Calculated properties

La3Zn2Sn2 (Immm) | r2SCAN | nearest neighbours (Zn–Zn): 2.39 Å | nearest neighbours (Zn–Sn): 2.71 Å | nearest neighbours (La–Zn): 3.32 Å
PbZnTe2 (R3m, #160), +2% biaxial strain in the (0001) plane | DD-r2SCANH | calculated band gap: 1.1 eV
NbSb2 (20-1)/monoclinic HfZrO4 (001) [ferroelectric hafnia (100)] | r2SCAN+rVV10 (remark: this method failed a lab check: work of separation) | work of separation: 0.86 J/m²
Sb5O7I (P21/c, #14) | r2SCAN + SOC | r2SCAN gap with the coupling: 2.82 eV [experiment: optical gap = 3.3 eV (2MC, single crystal, 298 K, optical absorption edge)]